DFT results

Task: estimate the MACE-MPA-0 (machine-learned potential) result for GaAl2BN4 [Cm].
Answer: volume of the conventional unit cell 312.7 Å³ and number of atoms in the cell 32

Task: estimate the DFT (PBEsol) result for SnGe3 [No. 42].
Answer: cell volume 434.4 Å³ and number of atoms in the cell 16